Computed values

monoclinic C12H12ClNO5 (space group P2_1, No. 4) was studied in r2SCAN+rVV10, where its electron effective mass along a equals 4.2 mₑ, its electron mass parallel to the b-axis equals 4.4 mₑ and its electron effective mass perpendicular to the ab plane equals 9.7 mₑ.

AuTeCl7 (space group P-1) was studied in r2SCAN+rVV10, where its electron effective mass along a equals 0.59 mₑ and its effective mass of electrons in the [01−1] direction equals 4.0 mₑ.

K2FeF6 (space group C2/m) was studied in r2SCAN+U, where its electron mass parallel to the b-axis equals 2.5 mₑ and its electron effective mass along c equals 20 mₑ.

Within r2SCAN+U, LaAgMgFeO6 (space group Pc) is found to have a m_e* (9° from c*) of 1.2 mₑ, an electron mass parallel to the b-axis of 1.9 mₑ and an electron m* at 9° relative to the a axis of 3.4 mₑ.

Within r2SCAN+rVV10, CsLaSnBr6 (space group P312) is found to have an electron effective mass in the ab plane of 25 mₑ and an electron effective mass along c of 44 mₑ.

triclinic C7H11N3O2S (space group P-1, No. 2) was studied in r2SCAN+rVV10, where its electron m* at 3° relative to the a axis equals 4.5 mₑ and its electron effective mass at 3° from the normal to the ac plane equals 36 mₑ.

orthorhombic DyTeI (space group Pmmn, No. 59) was studied in r2SCAN+rVV10, where its electron effective mass along a equals 0.57 mₑ, its electron mass parallel to the b-axis equals 0.63 mₑ and its electron effective mass along c equals 1.1 mₑ.

orthorhombic CdSbCl (space group Ima2, No. 46) was studied in r2SCAN+rVV10, where its electron effective mass along a equals 0.15 mₑ, its electron effective mass along c equals 0.30 mₑ and its electron mass parallel to the b-axis equals 0.32 mₑ.

triclinic MnCmGeO5 (space group P-1, No. 2) was studied in r2SCAN+U, where its conduction-band effective mass at 4° from the c axis equals 1.3 mₑ, its electron effective mass along a direction 26° from [110] equals 5.5 mₑ and its electron effective mass along a direction 10° from [1−10] equals 27 mₑ.

scheelite-type lutetium orthovanadate was studied in r²SCAN, where its electron effective mass in the ab plane equals 1.9 mₑ and its electron effective mass along c equals 6.3 mₑ.

monoclinic LiWP2O7 (space group P2_1, No. 4) was studied in r2SCAN+U, where its electron effective mass along a direction 4° from [101] equals 0.50 mₑ, its electron mass parallel to the b-axis equals 0.52 mₑ and its electron effective mass along a direction 17° from [10−1] equals 0.54 mₑ.

Within r²SCAN, Ra3Sc2AmO9 (space group P-3m1) is found to have an electron effective mass in the ab plane of 7.9 mₑ and an electron effective mass along c of 6.5 mₑ.

Within r²SCAN, wurtz-kesterite Ag2ZnSiS4 is found to have an electron m* at 8° relative to the a axis of 0.21 mₑ, a m_e* (8° from c*) of 0.24 mₑ and an electron mass parallel to the b-axis of 0.26 mₑ.

MnGeO4 (space group I41md) was studied in r2SCAN+U, where its electron effective mass in the ab plane equals 0.72 mₑ and its electron effective mass along c equals 11 mₑ.

Within r2SCAN+rVV10, monoclinic Cs2La10Co2I17 (space group C2/m, No. 12) is found to have an effective mass of electrons in the [10−1] direction of 2.0 mₑ, an electron effective mass along a direction 19° from [101] of 2.7 mₑ and an electron mass parallel to the b-axis of 2.9 mₑ.

Within r2SCAN+rVV10, tetragonal RbIn4I5 (space group I4/m, No. 87) is found to have an electron effective mass in the ab plane of 0.49 mₑ and an electron effective mass along c of 0.29 mₑ.

Within r2SCAN+U, trigonal CaAgCrF6 (space group P-31c, No. 163) is found to have an electron effective mass in the ab plane of 3.8 mₑ and an electron effective mass along c of 2.4 mₑ.

Within r2SCAN+rVV10, monoclinic Tl3Tm2SbS6 (space group C2/m, No. 12) is found to have an electron effective mass along a direction 6° from [10−1] of 0.17 mₑ, an effective mass of electrons in the [101] direction of 0.38 mₑ and an electron mass parallel to the b-axis of 0.40 mₑ.

monoclinic C6H16BrN (space group P2_1, No. 4) was studied in r2SCAN+rVV10, where its effective mass of electrons in the [101] direction equals 0.81 mₑ, its electron mass parallel to the b-axis equals 0.99 mₑ and its electron effective mass along a direction 2° from [10−1] equals 1.1 mₑ.

Within r2SCAN+U, rhombohedral MnHfO3 (space group R-3, No. 148) is found to have an electron effective mass in the ab plane of 0.48 mₑ and an electron effective mass along c of 0.54 mₑ.

monoclinic Tl2RuF6 (space group C2/m, No. 12) was studied in r²SCAN, where its effective electron mass at 2° to the a* axis equals 17 mₑ and its electron mass parallel to the b-axis equals 42 mₑ.

Within r²SCAN, monoclinic AcNF (space group C2/m, No. 12) is found to have an electron mass parallel to the b-axis of 0.62 mₑ, an electron effective mass along a direction 3° from [101] of 1.0 mₑ and an electron effective mass along a direction 3° from [10−1] of 2.0 mₑ.

Within r2SCAN+rVV10, orthorhombic AlCrS3 (space group Cmc2_1, No. 36) is found to have an electron effective mass along c of 0.78 mₑ, an electron mass parallel to the b-axis of 1.7 mₑ and an electron effective mass along a of 1.8 mₑ.

Within r2SCAN+rVV10, monoclinic Rb2HoPuTe4 (space group P2/m, No. 10) is found to have an electron mass parallel to the b-axis of 5.0 mₑ and an electron m* at 6° relative to the a axis of 23 mₑ.

Mg14CoAlO16 (space group P4/mmm) was studied in r2SCAN+U, where its electron effective mass in the ab plane equals 0.37 mₑ and its electron effective mass along c equals 0.36 mₑ.

Within r2SCAN+rVV10, K4CePu3S8 (space group R-3m) is found to have an electron effective mass in the ab plane of 15 mₑ.

monoclinic SrCuBe2F8 (space group C2/m, No. 12) was studied in r²SCAN, where its electron mass parallel to the b-axis equals 15 mₑ.

RbZnI3 (space group Cmc21) was studied in r2SCAN+rVV10, where its electron effective mass along a equals 0.24 mₑ, its electron mass parallel to the b-axis equals 0.38 mₑ and its electron effective mass along c equals 1.5 mₑ.

monoclinic Cs3Rb2AgCl6 (space group C2/m, No. 12) was studied in r2SCAN+rVV10, where its effective electron mass at 14° to the a* axis equals 0.45 mₑ and its electron effective mass perpendicular to that direction equals 0.46 mₑ.

Within r2SCAN+rVV10, triclinic ordered AgTe0.5S0.5 (space group P1, No. 1) is found to have an electron effective mass along a direction 5° from [1−11] of 0.26 mₑ, an electron effective mass along a direction 15° from [11−1] of 0.35 mₑ and an electron effective mass along a direction 18° from [1−1−1] of 0.87 mₑ.

Within r2SCAN+rVV10, triclinic Rb3GePSe7 (space group P-1, No. 2) is found to have an electron effective mass along a direction 25° from [110] of 1.2 mₑ, an electron effective mass along a direction 5° from [1−10] of 2.5 mₑ and a m_e* (18° from c*) of 5.4 mₑ.

orthorhombic BNH2F2 (space group Cmc2_1, No. 36) was studied in r2SCAN+rVV10, where its electron effective mass along a equals 0.54 mₑ, its electron mass parallel to the b-axis equals 0.61 mₑ and its electron effective mass along c equals 0.73 mₑ.